DFT results

| Crystal | Space group | System | Theory | Remark | ΔEf [eV] |
|---|---|---|---|---|---|
| Al4Ga3MgBa2 | P-4m2, #115 | neutral Ga vacancy (V_Ga) (5-fold site), 30-atom supercell, referenced to the pure elements | HSE06 | doubtful: it includes the strain energy of another functional's geometry | 2.10 |
| Ba3NdRu2O9 | P63/mmc | neutral Nd vacancy, Nd-rich | r²SCAN | - | 7.83 |
| AlAuV4C2 | P-6m2, #187 | neutral Au-on-Al antisite (Au_Al), 32-atom supercell, referenced to the pure elements | PBEsol | - | 0.26 |
| Nb2MoCN2 | P3m1 | neutral C vacancy, 24-atom cell, from the pure elements | r²SCAN | - | 2.99 |
| Mo2TiHfN2 | Pm, #6 | neutral B interstitial defect (B_i), 24-atom supercell, referenced to the pure elements | AM05 | doubtful: it includes the strain energy of another functional's geometry | 0.32 |
| Ag2Cr2O7 | P-1 | neutral Cr vacancy, site 2i at 0.3 0.66 0.69, Cr-rich | r²SCAN | - | 8.80 |
| Ti2ZrN4 | Cmcm, #63 | neutral Zr vacancy (V_Zr), in the zirconium-rich limit | r²SCAN | - | 7.08 |
| In2Ga2PAs3 | Pm | neutral In vacancy (site 3 of 4), 32-atom cell, from the pure elements | r2SCAN+rVV10 | doubtful | 3.63 |
| rock-salt YSe | Fm-3m | neutral Y vacancy, Y-rich | r²SCAN | - | 0.45 |
| Co2FeScC | P4/mmm, #123 | neutral Co vacancy (V_Co), 30-atom supercell, referenced to the pure elements | LDA | doubtful: it includes the strain energy of another functional's geometry | 1.84 |
| Sr4P2Se | Fd-3m, #227 | neutral P vacancy (V_P), in the phosphorus-rich limit | r2SCAN+rVV10 | - | 3.38 |
| Zn8SeTe7 | Cm, #8 | neutral Te vacancy (V_Te) (site 4 of 5), 32-atom supercell, referenced to the pure elements | r²SCAN | - | 3.30 |
| Al4NP3 | Amm2, #38 | neutral P vacancy (V_P) (site 1 of 2), 32-atom supercell, referenced to the pure elements | HSE06 | doubtful: it includes the strain energy of another functional's geometry | 3.20 |
| TaTi7C4 | R3m, #160 | neutral Ti vacancy (V_Ti) (site 3 of 3), 24-atom supercell, referenced to the pure elements | PBEsol | - | 4.82 |
| AuSr2Sb | P4/mmm, #123 | neutral Au self-interstitial (Au_i), 32-atom supercell, referenced to the pure elements | SOGGA | doubtful: it includes the strain energy of another functional's geometry | -0.09 |
| Ga6AgLa | P4/mmm, #123 | neutral Ag vacancy (V_Ag), 32-atom supercell, referenced to the pure elements | r²SCAN | - | 0.33 |